DFT results

InGa2Sn2 (P4/mbm)
functional: DFT-r2SCAN
energy above the convex hull: 169 meV per atom
energy of cohesion: 2.75 eV atom⁻¹
D(E_F): 0.48 per eV per atom
band value of the electronic specific heat coefficient: 5.70 mJ/(mol K²)
density ρ: 6.80 g/cm³
formation energy with SOC: 0.171 eV atom⁻¹

HfZrInC (P-6m2)
functional: DFT-r2SCAN
energy above the convex hull: 0.0 meV per atom
energy of cohesion: 6.34 eV atom⁻¹
D(E_F): 0.25 per eV per atom
band value of the electronic specific heat coefficient: 2.32 mJ/(mol K²)
density ρ: 9.15 g/cm³
formation energy with SOC: -0.828 eV atom⁻¹

Mg7Ag5In (Imm2)
functional: DFT-r2SCAN
energy above the convex hull: 71 meV per atom
energy of cohesion: 2.33 eV atom⁻¹
D(E_F): 0.24 per eV per atom
band value of the electronic specific heat coefficient: 7.3 mJ/(mol K²)
density ρ: 5.25 g/cm³

Ti2Rh6H (Fm-3m)
functional: DFT-r2SCAN
energy above the convex hull: 0.0 meV per atom
energy of cohesion: 5.55 eV atom⁻¹
D(E_F): 0.50 per eV per atom
band value of the electronic specific heat coefficient: 10.62 mJ/(mol K²)
density ρ: 10.43 g/cm³